Simulation summary

crystal & symmetry & theory & unit-cell volume (Z = 1) [Å³] \\
\hline
Ti2NbCoSi4 & Pmmm & DFT (r2SCAN) & 110.9 \\